First-principles data

DFT (r2SCAN) predicts that Cs2RhF5 in P4/mmm has a unit cell volume (8 atoms) of 174.9 Å³.

MACE-MPA-0 (machine-learned potential) gives C3 Mo4 Ta2 in No. 12 a cell volume (Z = 2) of 231.6 Å³ and a volume per atom of 12.87 Å³.

r2SCAN+rVV10 gives Cs1 Ra1 Sb1 in No. 62 a unit cell volume (12 atoms) of 594.0 Å³ and a volume per atom of 49.50 Å³.

r2SCAN+rVV10 gives zinc blende CdS a unit cell volume (Z = 4) of 201.5 Å³.

PET-OMat-S (machine-learned potential) predicts that Al2 Ba1 La1 O6 in No. 123 has a unit cell volume of 117.1 Å³ and a number of atoms in the cell of 10.

rigid-ion Morse (force field) predicts that SrTiO3 in P4mm (remark: doubtful) has a conventional cell volume (Z = 1) of 60.36 Å³.

PBE0 gives As4 Be1 Mg1 Pb2 in No. 82 a volume of the conventional unit cell (16 atoms) of 412.9 Å³.

BEEF-vdW predicts that N1 Nb1 S1 in No. 71 has a volume of the conventional unit cell (12 atoms) of 175.8 Å³.

Stillinger-Weber (force field) predicts that metacinnabar (HgS) has a unit cell volume (8 atoms) of 201.0 Å³.

DFT (r2SCAN) gives Ga1 Hf3 N2 in No. 194 a unit cell volume (12 atoms) of 169.0 Å³.

r2SCAN+rVV10 gives Hf1 Nb1 Se2 Te2 in No. 156 a unit-cell volume of 157.1 Å³ and a number of formula units Z of 1.

HISS predicts that D0c Pt3Al has a volume of the conventional unit cell of 231.7 Å³, a number of atoms in the cell of 16 and a volume per atom of 14.48 Å³.